Q: What does r2SCAN give for TlCu2Te2 (I4/mmm)?
A: The small-sphere absorption in water over the 400–700 nm range is 6.8 μm²/μm³ and the small-sphere absorption in water over the 700–1350 nm range is 13 μm²/μm³.

Task: estimate the r2SCAN result for Ba₃CaAg₄ (P4/mmm, No. 123).
Answer: small-sphere absorption in water over the 400–700 nm range 24 μm²/μm³ and small-sphere absorption in water over the 700–1350 nm range 15 μm²/μm³

Q: What does r2SCAN give for MgNiIn₅ (P4/mmm, No. 123)?
A: The small-sphere absorption in water over the 400–700 nm range is 8.8 μm²/μm³ and the small-sphere absorption in water over the 700–1350 nm range is 2.4 μm²/μm³.

Q: What does r2SCAN give for Mg2Zr (C2/m)?
A: The small-sphere absorption in water over the 400–700 nm range is 13 μm²/μm³ and the small-sphere absorption in water over the 700–1350 nm range is 4.4 μm²/μm³.

Task: estimate the r2SCAN result for LaScSn6 (P4/mmm).
Answer: small-sphere absorption in water over the 400–700 nm range 12 μm²/μm³ and small-sphere absorption in water over the 700–1350 nm range 2.8 μm²/μm³

Q: What does r2SCAN give for CaLa₂Cu₂Zn₂Si₄ (Immm, No. 71)?
A: The small-sphere absorption in water over the 400–700 nm range is 13 μm²/μm³ and the small-sphere absorption in water over the 700–1350 nm range is 5.4 μm²/μm³.

Q: What does r2SCAN give for Hf₂Ni₁₂P₇ (P-6, No. 174)?
A: The small-sphere absorption in water over the 400–700 nm range is 16 μm²/μm³ and the small-sphere absorption in water over the 700–1350 nm range is 5.9 μm²/μm³.

Q: What does r2SCAN give for Ti₂Rh₂Cu₂InAl (P-4m2, No. 115)?
A: The small-sphere absorption in water over the 400–700 nm range is 13 μm²/μm³ and the small-sphere absorption in water over the 700–1350 nm range is 4.1 μm²/μm³.